Calculated properties

Q: What does SevenNet-l3i5 (machine-learned potential) give for HfPt6Al (P4/mmm)?
A: The unit-cell volume (8 atoms) is 126.3 Å³.

Task: estimate the SevenNet-l3i5 (machine-learned potential) result for Ir2Cu2SO5 (Cm) (remark: doubtful: it relaxed to a cell whose proportions differ from the given one's by over 8%).
Answer: unit cell volume 258.1 Å³, number of formula units Z 2 and volume per atom 12.90 Å³

Q: What does PET-OMat-S (machine-learned potential) give for Rb2CuBiCl6 (P-3m1)?
A: The cell volume is 305.0 Å³ and the number of atoms in the cell is 10.

Q: What does r2SCAN meta-GGA give for Ti2Pd3Al (Cmmm)?
A: The unit cell volume is 363.1 Å³, the number of atoms in the cell is 24 and the volume per atom is 15.13 Å³.